AM05 run on Rh3InGaS2 in R-3m finished: volume of the unit cell (hexagonal axes) = 346.4 Å³, number of formula units Z = 3
r2SCAN+rVV10 run on chalcopyrite BeCN₂ in I4̄2d, no. 122 finished: unit-cell volume (Z = 4) = 97.28 Å³
DFT (r2SCAN) run on Cu₃MnTi₄ in P4/mmm, no. 123 finished: volume of the conventional unit cell (Z = 1) = 112.2 Å³
r2SCAN+rVV10 run on Cu₂RbSi in R3̄m, no. 166 finished: conventional cell volume (hexagonal axes) = 269.5 Å³, number of atoms in the cell = 12, volume per atom = 22.46 Å³